Ba2Si (Pnma); r²SCAN; unit-cell volume (12 atoms) 463.6 Å³
alpha-elemental chromium; r²SCAN; unit cell volume (2 atoms) 22.42 Å³
Cs2CoS2 (Ibam); GGA-PBEsol; unit cell volume (Z = 4) 594.0 Å³
orthorhombic dicalcium manganate (Cmce, orthorhombic); r²SCAN; unit cell volume (28 atoms) 321.2 Å³
trigonal AlBN2 (P3m1, trigonal); PET-OMAD-S+D3(BJ) (machine-learned potential); conventional cell volume 32.39 Å³; number of formula units Z 1; volume per atom 8.098 Å³
cubic ordered Nb3Te0.5Se0.5 (Pm-3, cubic); DFT-LDA; cell volume (8 atoms) 135.3 Å³
tetragonal ScCoC (P4_2/mmc, tetragonal); r²SCAN; cell volume V 78.12 Å³; number of atoms in the cell 6
tetragonal Pd8Al (I4/mmm, tetragonal); EAM (force field); cell volume 268.5 Å³; number of formula units Z 2
trigonal Tl2TiF6 (P-3m1, trigonal); PBEsol+U; volume of the conventional unit cell 143.0 Å³; number of atoms in the cell 9; volume per atom 15.89 Å³
hexagonal SrIr2In9 (P6/mmm, hexagonal); MACE-MPA-0 (machine-learned potential); volume of the unit cell (12 atoms) 299.4 Å³
MgCuAlTe3 (Cm); HSE; unit cell volume 355.7 Å³; number of formula units Z 2; volume per atom 29.64 Å³
orthorhombic CsSnClI2 (Pmmm, orthorhombic); SevenNet-l3i5 (machine-learned potential); cell volume (Z = 1) 220.5 Å³
trigonal CdHg3Zn2S6 (P3m1, trigonal); r²SCAN; unit cell volume 285.0 Å³; number of atoms in the cell 12; volume per atom 23.75 Å³
rhombohedral Na4Ag3Cl7 (R-3m, rhombohedral); r2SCAN+rVV10; cell volume (hexagonal axes) 891.7 Å³; number of atoms in the cell 42
tetragonal NbVAu2 (P4/mmm, tetragonal); HSE03; conventional cell volume (4 atoms) 65.16 Å³
monoclinic Er2Zr2O7 (C2/m, monoclinic); SevenNet-0+D3(BJ) (machine-learned potential); conventional cell volume 354.6 Å³; number of atoms in the cell 22; volume per atom 16.12 Å³
tetragonal Sc4Al2O (I4/mmm, tetragonal); r²SCAN; unit cell volume (Z = 2) 271.6 Å³
orthorhombic Co4Sn5 (Cmcm, orthorhombic); r²SCAN; unit-cell volume 681.1 Å³; number of formula units Z 4
orthorhombic aluminium tetraoxycarbide (Cmc2_1, orthorhombic); r2SCAN+D3(BJ)-ATM; volume of the unit cell 442.6 Å³; number of formula units Z 4
orthorhombic CaNiIn4 (Cmcm, orthorhombic); GGA-PBEsol; cell volume 523.9 Å³; number of atoms in the cell 24; volume per atom 21.83 Å³
monoclinic TiW (P2_1/m, monoclinic); LAK; volume of the unit cell (Z = 2) 67.27 Å³; volume per atom 16.82 Å³
orthorhombic GeSi9C2 (Pmm2, orthorhombic); GFN1-xTB (tight binding); unit cell volume 215.2 Å³; number of formula units Z 1; volume per atom 17.94 Å³
GaAlAs2 (P3m1); r²SCAN; unit cell volume 91.36 Å³; number of formula units Z 1
Ti2MnFeRuCu (P4/nmm); r²SCAN; volume of the unit cell 165.7 Å³; number of atoms in the cell 12